Computed values

WC gives GaMnPd₂ (Fm3̄m) an average DOS within approximately ±0.2 eV of the Fermi level of 0.486 states/eV per atom, a Fermi-surface average of v_F of 6.298 10⁵ m/s, a degree of spin polarisation around E_F of -19.69 % and a maximum atom-resolved spin moment of 3.646 μ_B.